Simulation summary

With GGA-PBEsol, we obtain for monoclinic Cu6GeSc2 in C2/m (under 9 GPa pressure) a volume of 13.3 Å3/atom.
Calculations on stibiocolumbite (NbO4Sb) with r2SCANh yield a ΔEf of -2.30 eV atom⁻¹.
Calculations on orthorhombic GaS2Y4 in Cmcm with r²SCAN (remark: metallic, and in good metals electrons carry most of the heat) yield a B/G ratio of 1.91, a longitudinal elastic wave velocity (vl) of 5.24 km/s, a sound velocity vT (shear mode) of 2.91 km/s, a mean sound velocity vm of 3.24 km/s, a Debye temperature θD of 334 K and a minimum phonon thermal conductivity of 0.74 W/m-K.
Calculations on P-43n Ag3PO4(110) on P42/mnm GeO2(100) with r2SCAN+rVV10 yield an interfacial work of separation of 0.86 J m⁻², a shortest distance across the interface of 1.93 Å and an interfacial dipole of -2.42 eV.